Computed values

Formula, Symmetry, Functional, Result
AgCuGe4La2, P-4m2, DFT (PBEsol), volume of the unit cell (8 atoms) 177.3 Å³
In16O17, Cm, r²SCANh, volume of the unit cell 1177 Å³; number of formula units Z 2; volume per atom 17.83 Å³
C4H9PO4Se, Pc, rVV10, volume of the unit cell (38 atoms) 425.7 Å³
MoSe3, P21/m, r²SCAN+rVV10, volume of the unit cell (8 atoms) 174.0 Å³
AlOs2Zr, Fm-3m, DFT (r2SCAN), volume of the unit cell 249.3 Å³; number of formula units Z 4
Hg3I3Sb, Pm, PET-OMAD-S (machine-learned potential), volume of the unit cell 277.8 Å³; number of atoms in the cell 7
SrAg5Bi3, P1, DFT (r2SCAN), volume of the unit cell 1879 Å³; number of atoms in the cell 72; volume per atom 26.10 Å³
ClGaS4Zn3, P-4, r²SCAN+rVV10, volume of the unit cell 745.9 Å³; number of atoms in the cell 36